Computed values

* HfSSe (P6̄m2): PBE+D3(BJ) unit cell volume (Z = 2) 136.0 Å³
* HfTiHg (P4/nmm): MS-PBEl unit cell volume 118.7 Å³, number of formula units Z 2, volume per atom 19.79 Å³
* Cd₃MgS₂SeTe (Amm2): r²SCAN unit cell volume 447.0 Å³, number of atoms in the cell 16
* rutile hafnium oxide (P4₂/mnm): PBEsol unit cell volume (Z = 2) 74.41 Å³
* F₆HfNb (I4/mmm): MACE-MPA-0 (machine-learned potential) unit cell volume 307.9 Å³, number of atoms in the cell 16
* Cl₂Fe₂OS₂Sr₂ (I4/mmm): r²SCAN unit cell volume (18 atoms) 348.5 Å³
* IrO₅Sb₂ (Pmmn): r²SCAN+rVV10 unit cell volume (Z = 2) 203.8 Å³
* CGaTaZr (P3̄m1): PBEsol unit cell volume 121.6 Å³, number of atoms in the cell 8
* InGaTe2 (Pm): PBE+D3(BJ) unit cell volume (8 atoms) 257.4 Å³
* Li₂SiSrTe₄ (I222): PBEsol unit cell volume 462.3 Å³, number of atoms in the cell 16
* CaNb₄O₆ (P4/mmm): r²SCAN unit cell volume (Z = 1) 138.8 Å³
* Bi₁₂O₂₀Ti (I23): optB86b-vdW unit cell volume (Z = 2) 1058 Å³
* Ni₁₀Pt₆SiTe₃₁ (P3m1): r²SCAN unit cell volume (48 atoms) 1165 Å³
* CMgSSn (R3m): PBEsol unit cell volume (hexagonal axes) 241.6 Å³, number of formula units Z 3
* Cl₆Cs₂HgPb (Fm3̄m): PET-MAD-S 1.6 (machine-learned potential) unit cell volume 1324 Å³, number of formula units Z 4
* BrHOSr (P6₃mc): PBEsol unit cell volume 156.8 Å³, number of formula units Z 2